crystal & space group & case & functional & result \\
\hline
tetragonal H$_2$LiPt & P4/mmm, No. 123 & - & r2SCAN, harmonic & r2SCAN first phonon gap ω$_{top}$/ω$_{bottom}$ (no gap = 1) 1.4; r2SCAN ZPE 104.1 meV/atom; phonon entropy at 298 K calculated with r2SCAN 72.0 J/(mol K) \\
orthorhombic BH$_6$Sc & Pban, No. 50 & - & r2SCAN+D4, harmonic & r2SCAN first phonon gap ω$_{top}$/ω$_{bottom}$ (no gap = 1) 1.34; r2SCAN ZPE 191.6 meV/atom; phonon entropy at 298 K calculated with r2SCAN 62.4 J/(mol K); molar heat capacity at constant volume at 298 K (harmonic, r²SCAN) 75.2 J/(mol K) \\
calciotantite (CaO$_{11}$Ta$_4$) & - & at: M & r2SCAN, harmonic & r2SCAN first phonon gap ω$_{top}$/ω$_{bottom}$ (no gap = 1) 1.03; r2SCAN ZPE 69.5 meV/atom; phonon entropy at 298 K calculated with r2SCAN 310 J/(mol K); ω$_{min}$(M) (r²SCAN, negative if imaginary) 49 cm⁻¹ \\
tetragonal CsOH·2H$_2$O & I4mm, No. 107 & - & r2SCAN+rVV10, harmonic & r2SCAN first phonon gap ω$_{top}$/ω$_{bottom}$ (no gap = 1) 1.2; r2SCAN ZPE 195.0 meV/atom; phonon entropy at 298 K calculated with r2SCAN 158.4 J/(mol K) \\
tetragonal InMg$_2$Y & P4/mmm, No. 123 & - & r2SCAN, harmonic & r2SCAN first phonon gap ω$_{top}$/ω$_{bottom}$ (no gap = 1) 1; r2SCAN ZPE 27.6 meV/atom; phonon entropy at 298 K calculated with r2SCAN 144.4 J/(mol K) \\
trigonal Al$_2$LuSi$_2$ & P$\bar{3}$m1, No. 164 & - & r2SCAN, harmonic & r2SCAN first phonon gap ω$_{top}$/ω$_{bottom}$ (no gap = 1) 1.3; r2SCAN ZPE 44.5 meV/atom; phonon entropy at 298 K calculated with r2SCAN 133.5 J/(mol K); molar heat capacity at constant volume at 298 K (harmonic, r²SCAN) 109.5 J/(mol K) \\
SbPI6 & R3 & - & r2SCAN+rVV10, harmonic & r2SCAN first phonon gap ω$_{top}$/ω$_{bottom}$ (no gap = 1) 1.14; r2SCAN ZPE 17.5 meV/atom; phonon entropy at 298 K calculated with r2SCAN 414.4 J/(mol K) \\
cubic IrPSe & P2$_1$3, No. 198 & - & r2SCAN+rVV10, harmonic & r2SCAN first phonon gap ω$_{top}$/ω$_{bottom}$ (no gap = 1) 1.04; r2SCAN ZPE 47.8 meV/atom; phonon entropy at 298 K calculated with r2SCAN 72.0 J/(mol K) \\
monoclinic AuLu$_6$Na$_5$S$_{12}$ & C2, No. 5 & - & r2SCAN, harmonic & r2SCAN first phonon gap ω$_{top}$/ω$_{bottom}$ (no gap = 1) 1.17; r2SCAN ZPE 33.3 meV/atom; phonon entropy at 298 K calculated with r2SCAN 792 J/(mol K) \\
Li3PS4 & I-42m & - & r2SCAN, harmonic & r2SCAN first phonon gap ω$_{top}$/ω$_{bottom}$ (no gap = 1) 1.08; r2SCAN ZPE 54.1 meV/atom; phonon entropy at 298 K calculated with r2SCAN 186.4 J/(mol K) \\
rhombohedral Ca$_4$O$_6$Si & R$\bar{3}$c, No. 167 & element: Ca & r2SCAN, harmonic & r2SCAN first phonon gap ω$_{top}$/ω$_{bottom}$ (no gap = 1) 1; r2SCAN ZPE 67.2 meV/atom; phonon entropy at 298 K calculated with r2SCAN 190 J/(mol K); centroid of the Ca-projected phonon DOS calculated with r2SCAN 237 cm⁻¹; r²SCAN average force constant of calcium 157 N/m; 1D u$_{rms}$(Ca) at 0 K (r2SCAN) 0.0457 Å \\
tetragonal AlO$_6$SbSr$_2$ & I4/m, No. 87 & element: Sb & r2SCAN, harmonic & r2SCAN first phonon gap ω$_{top}$/ω$_{bottom}$ (no gap = 1) 1.02; r2SCAN ZPE 64.8 meV/atom; phonon entropy at 298 K calculated with r2SCAN 200 J/(mol K); centroid of the Sb-projected phonon DOS calculated with r2SCAN 262 cm⁻¹; r²SCAN average force constant of antimony 650 N/m \\
tetragonal hafnium silicon telluride (HfSiTe) & P4/nmm, No. 129 & - & r2SCAN+rVV10, harmonic & r2SCAN first phonon gap ω$_{top}$/ω$_{bottom}$ (no gap = 1) 1.11; r2SCAN ZPE 33.4 meV/atom; phonon entropy at 298 K calculated with r2SCAN 98.1 J/(mol K) \\
BaSi2B2O8 & P-3 & - & r2SCAN, harmonic & r2SCAN first phonon gap ω$_{top}$/ω$_{bottom}$ (no gap = 1) 1.09; r2SCAN ZPE 105.3 meV/atom; phonon entropy at 298 K calculated with r2SCAN 183 J/(mol K) \\
tetragonal thallium perrhenate (TlReO4) & - & - & r2SCAN, harmonic & r2SCAN first phonon gap ω$_{top}$/ω$_{bottom}$ (no gap = 1) 2.05; r2SCAN ZPE 61.9 meV/atom; phonon entropy at 298 K calculated with r2SCAN 195.6 J/(mol K); molar heat capacity at constant volume at 298 K (harmonic, r²SCAN) 115.2 J/(mol K) \\
trigonal BaHInPb & P3m1, No. 156 & element: Ba & r2SCAN, harmonic & r2SCAN first phonon gap ω$_{top}$/ω$_{bottom}$ (no gap = 1) 1.07; r2SCAN ZPE 47.5 meV/atom; phonon entropy at 298 K calculated with r2SCAN 155.6 J/(mol K); centroid of the Ba-projected phonon DOS calculated with r2SCAN 72 cm⁻¹; r²SCAN average force constant of barium 47 N/m; 1D u$_{rms}$(Ba) at 0 K (r2SCAN) 0.0439 Å \\